formula  space group  system  functional  remark  heat of solution at saturation [eV]  change of volume [Å³ per solute atom]
ZrSiSe  P4/nmm  dilute P solute  r²SCAN  it replaces Si  0.28  -0.6
B2 AlCo  -  dilute solid solution of barium  r²SCAN  it replaces Al  7.12  18.9
WC-type NW  -  dilute solid solution of indium  r²SCAN  it replaces W  1.34  5.8